Computed values

According to r2SCAN meta-GGA, orthorhombic Co5 Pd1 Ti6 (Immm, #71) has a volume of 13.8 Å³ per atom. According to r2SCAN+rVV10 with HSE06 band edges, P42/mnm IrO2(100) on P-4m2 AlInP2(112) [zincblende (110)] (remark: this method failed a lab check: a barrier's change between two metals on one substrate) has an electron barrier of 1.70 eV and a hole barrier of 0.484 eV.